Simulation summary

Formula & Symmetry & Functional & Remark & Result \\
\hline
Bi2CaO4 & #55 & r2SCAN+rVV10 & - & total spin moment 0.00 μB/formula unit \\
Fe2Ga2O5 & #164 & r2SCAN+rVV10 & another spin order may be lower & total spin moment 8.21 μB/formula unit \\
KNa2P & #59 & LAK & - & magnetic moment per formula unit 0.00 μB \\
Ga2TeF4 & P4/nmm & r2SCAN+rVV10 & - & net moment per formula unit 0.00 μB \\
CeGeTi & #129 & r²SCAN & - & total magnetic moment per formula unit 2.54 μB \\
Be2SiO4 & I-4 & r²SCAN & - & total magnetic moment 0.00 μB/formula unit \\
InNdO3 perovskite & - & r²SCAN & 4f moments left out & total spin moment 0.00 μB/formula unit \\
OSb6Se2Sn9 & #1 & r²SCAN & - & net magnetic moment 0.00 μB/formula unit \\
F3Ga & #167 & r2SCAN+U & - & total magnetic moment 0.00 μB/formula unit \\
Ge2SiSn & #7 & r²SCAN & - & total magnetic moment 0.00 μB/formula unit \\
AsSe3Y4 & #139 & r²SCAN & - & total magnetic moment 0.00 μB/formula unit \\
AlCo4Ge3Ta4 & #215 & r²SCAN & - & magnetic moment per formula unit 0.00 μB \\